Simulation summary

Y6PdS4 (Cmcm) was studied in DFT (r2SCAN) (remark: metallic, and in good metals electrons carry most of the heat), where its B/G ratio equals 1.87, its speed of sound (longitudinal) equals 5.37 km s⁻¹, its vt equals 3.00 km s⁻¹, its average acoustic velocity equals 3.34 km s⁻¹, its characteristic Debye temperature Θ equals 350 K and its minimum lattice thermal conductivity κ_min equals 0.79 W m⁻¹ K⁻¹.
Y2AgZnAs2O2 (P-4m2) (at T = 300 K) was studied in DFT (r2SCAN), where its phonon frequency at 50% of cumulative κ_lat (grain size 100 nm) equals 150 cm^-1 and its phonon frequency at 90% of cumulative κ_lat (grain size 100 nm) equals 463 cm^-1.
Within DFT (r2SCAN), K3TlPd3O8 (C2/m) is found to have a calculated smallest direct gap including spin–orbit coupling (SOC) of 0.98 eV.
the Pt2Si (001) surface (I4/mmm) was studied in r2SCAN+rVV10, where its surface formation energy equals 1.85 J/m2.
the CoSn2 (101) surface (I4/mcm) was studied in DFT (r2SCAN), where its vacuum work function equals 4.33 eV.
Within r2SCAN+U shifted to the HSE06 gap, AgCoF4 (Cmmm) is found to have an a-axis refractive index at 589 nm of 3.30, a refractive index n along [010] at λ = 589 nm of 1.74 and a refractive index nc at 589 nm of 2.02.
Ti2TaMo (F-43m) was studied in DFT (r2SCAN), where its interband imaginary permittivity ε″ at 0.5 eV equals 43, its interband imaginary permittivity ε″ at 0.75 eV equals 33, its interband imaginary permittivity ε″ at 1 eV equals 23, its interband imaginary permittivity ε″ at 1.25 eV equals 25, its interband imaginary permittivity ε″ at 1.5 eV equals 22 and its interband imaginary permittivity ε″ at 2 eV equals 19.
hP12-WB2 (P63/mmc) was studied in r2SCAN+rVV10, where its shear modulus of a randomly oriented polycrystal equals 242 GPa, its E_iso equals 587 GPa, its Poisson coefficient ν in the isotropic approximation equals 0.213, its elastic constant C11 equals 631 GPa, its elastic constant C12 equals 150 GPa and its elastic constant C13 equals 199 GPa.